## Cs2KWF6 (space group R-3m)
r2SCAN+U results
mean atomic volume: 20.8 Å3/atom

## Ca₂Pd₃GaAl₄ (space group P-4m2)
r2SCAN results
elastic stiffness constant C11: 111 GPa
elastic stiffness constant C12: 60.6 GPa
elastic stiffness constant C13: 80.8 GPa
elastic stiffness constant C33: 123 GPa
elastic stiffness constant C44: 24.9 GPa
elastic stiffness constant C66: 25.1 GPa

## YAgZnAl (space group F-43m)
r2SCAN results
aluminum 3p occupation number per atom: 2.8
mean energy of the filled aluminum 3p states measured from the Fermi level: -3.02 eV

## alluaudite Na₂MnFe₂(PO₄)₃
HSE06 results
ion-clamped dielectric constant: 4.00
n: 2.00
birefringence δ: 0.451
reflectivity below the band gap: 0.111
electronic dipole polarizability: 26.5 Å³ per formula unit

## MgLi2SnSSe3 (space group Cm)
r2SCAN results
wavenumber of the lowest-lying optical phonon at the Brillouin zone centre (negative if imaginary): 74.22 cm-1

## CaFe₃O₅(132) surface (space group Cmcm)
r2SCAN results
surface formation energy: 0.99 J/m^2

## Nb₆RhAl (space group Pm-3)
r2SCAN results
interband imaginary permittivity ε″ at 0.5 eV: 120
interband imaginary permittivity ε″ at 0.75 eV: 71
interband imaginary permittivity ε″ at 1 eV: 69
interband imaginary permittivity ε″ at 1.25 eV: 64
interband imaginary permittivity ε″ at 1.5 eV: 55
interband imaginary permittivity ε″ at 2 eV: 31

## cubic TiN (100)/rhombohedral RbTmS₂ (10-14)
r2SCAN+rVV10 with HSE06 band edges results
remark: this method failed a lab check: a barrier's change between two metals on one substrate; 4f levels left out
Schottky barrier to the conduction band: 0.528 eV
Schottky barrier to the valence band: 2.65 eV